First-principles data

DFT (r2SCAN) gives YAu₆In₂ [C2/m] an abs. cross section per particle volume (small sphere in water, 400–700 nm) of 16 μm²/μm³ and an abs. cross section per particle volume (small sphere in water, 700–1350 nm) of 3.3 μm²/μm³.

DFT (r2SCAN) gives SrInGa [C2/m] an abs. cross section per particle volume (small sphere in water, 400–700 nm) of 11 μm²/μm³ and an abs. cross section per particle volume (small sphere in water, 700–1350 nm) of 3.9 μm²/μm³.

DFT (r2SCAN) gives CaLaAgGa [F4̄3m] an abs. cross section per particle volume (small sphere in water, 400–700 nm) of 25 μm²/μm³ and an abs. cross section per particle volume (small sphere in water, 700–1350 nm) of 7.0 μm²/μm³.

DFT (r2SCAN) predicts that PdCuAu14 [P4/mmm] has an abs. cross section per particle volume (small sphere in water, 400–700 nm) of 30 μm²/μm³ and an abs. cross section per particle volume (small sphere in water, 700–1350 nm) of 2.3 μm²/μm³.

DFT (r2SCAN) gives TiTaAlC [P6₃mc] an abs. cross section per particle volume (small sphere in water, 400–700 nm) of 12 μm²/μm³ and an abs. cross section per particle volume (small sphere in water, 700–1350 nm) of 5.5 μm²/μm³.

r2SCAN+rVV10 gives SrAlSb [Pnma] an abs. cross section per particle volume (small sphere in water, 400–700 nm) of 10 μm²/μm³ and an abs. cross section per particle volume (small sphere in water, 700–1350 nm) of 2.8 μm²/μm³.

DFT (r2SCAN) predicts that TaNb₈ [I4/mmm] has an abs. cross section per particle volume (small sphere in water, 400–700 nm) of 13 μm²/μm³ and an abs. cross section per particle volume (small sphere in water, 700–1350 nm) of 4.6 μm²/μm³.

DFT (r2SCAN) gives Na₂Sr₂Zn [I4/mmm] an abs. cross section per particle volume (small sphere in water, 400–700 nm) of 75 μm²/μm³ and an abs. cross section per particle volume (small sphere in water, 700–1350 nm) of 5.7 μm²/μm³.